Simulation summary

| crystal | space group | theory | result |
|---|---|---|---|
| ordered Sr0.5Ca0.5CuO2 | I4/mmm | HSE | max. abs. magnetic moment per Cu atom (within atomic spheres) 0.64 μ_B |
| YNiF5 | C2/c | HSE | max. abs. magnetic moment per Ni atom (within atomic spheres) 1.76 μ_B |
| MgNi2O4 | Cm | HSE | max. abs. magnetic moment per Ni atom (within atomic spheres) 1.67 μ_B; max. abs. magnetic moment per O atom (within atomic spheres) 0.17 μ_B |
| Tl3Cd2MnF9 | P-3m1 | HSE | max. abs. magnetic moment per Mn atom (within atomic spheres) 4.25 μ_B |